Ti2ReGa2 [P4/mbm]; DFT-r2SCAN; density: 9.268 g/cm³; mean distance to the nearest neighbour: 2.496 Å; lattice constant a: 6.652 Å; lattice constant c: 3.412 Å; mean distance from the Re site to its 4 nearest neighbours: 2.614 Å